DFT results

## PrNi2B2C (I4/mmm)
DFT-r2SCAN results
heat capacity at 50 K and constant volume: 19.2 J/(mol K)
heat capacity at 100 K and constant volume: 52.8 J/(mol K)
heat capacity at 200 K and constant volume: 94.2 J/(mol K)
heat capacity at 298 K and constant volume: 114.6 J/(mol K)
heat capacity at 600 K and constant volume: 136.8 J/(mol K)
heat capacity at 1000 K and constant volume: 144.6 J/(mol K)

## Sc2AlMoO6 (scandium aluminum molybdenum oxide) (R3)
r²SCAN+U results
vibrational contribution to the entropy at 50 K: 4 J/(mol K)
vibrational contribution to the entropy at 100 K: 24 J/(mol K)
vibrational contribution to the entropy at 200 K: 89 J/(mol K)
vibrational contribution to the entropy at 298 K: 153 J/(mol K)
vibrational contribution to the entropy at 600 K: 300 J/(mol K)
vibrational contribution to the entropy at 1000 K: 421 J/(mol K)